Simulation summary

Calculations on Li_Ag in orthorhombic AgAu3 [Cmmm] (1 of 8 replaced) with HSEsol yield a density of states within about 0.4 eV of the Fermi level of 0.226 states/eV per atom.

Calculations on Ta2Sn3Te10 [P-3m1] (+1% biaxial strain in the (0001) plane) with r2SCAN+D3(BJ) yield a density of states within about 0.4 eV of the Fermi level of 0.487 states/eV per atom, an energy relative to the unstrained cell of 1.620 meV/atom and a mean in-plane stress, positive in tension of 0.914 GPa.

With r2SCAN, we obtain for Ga_In (site 1 of 2) in tetragonal SnIn3Pd12 [P4/mmm] (1 of 6 replaced) a density of states within about 0.4 eV of the Fermi level of 0.668 states/eV per atom.

Calculations on Cd substituting for Ag in Pt3Ag [I4/mmm] (1 in 8) with BEEF-vdW yield a density of states within about 0.4 eV of the Fermi level of 1.127 states/eV per atom.

Calculations on Te_Se in rhombohedral Sb3Se2 [R-3m] (1 of 14 replaced) with r2SCAN+D3(BJ) yield a density of states within about 0.4 eV of the Fermi level of 0.480 states/eV per atom.

Calculations on tetragonal In3PtCe [I4mm] with HSE06 yield a density of states within about 0.4 eV of the Fermi level of 0.335 states/eV per atom, a spin polarisation near the Fermi level of 0.79 % and a largest spin moment on one atom of 1.009 μB.

With HSE06, we obtain for Zn_V in A15 PdV3 (4.17% Zn-doped) a density of states within about 0.4 eV of the Fermi level of 0.765 states/eV per atom.

With optB88-vdW, we obtain for orthorhombic AlSr [Cmcm] a density of states within about 0.4 eV of the Fermi level of 0.739 states/eV per atom.

Calculations on tetragonal ordered Ta0.375Nb0.625 [P4/mmm] with r2SCAN+SOC yield a density of states within about 0.4 eV of the Fermi level of 1.361 states/eV per atom.

Calculations on Zr substituting for Y in YPdSn [P-62m] (16.7% Zr) with r2SCAN yield a density of states within about 0.4 eV of the Fermi level of 0.347 states/eV per atom.

Calculations on Ge_Al in tetragonal AlCoY2 [P4/mmm] (1 of 8 replaced) with HSE06 yield a density of states within about 0.4 eV of the Fermi level of 0.383 states/eV per atom, a spin polarisation near the Fermi level of 18.73 %, a net spin moment of the cell of 8.153 μB and a largest spin moment on one atom of 1.804 μB.

Calculations on trigonal Mn4WHf [P-3m1] with LDA yield a density of states within about 0.4 eV of the Fermi level of 1.358 states/eV per atom.